DFT results

formula; space group; functional; band gap by PBE0 [eV]
GeAs4O12; Pbcn; PBE0; 5.09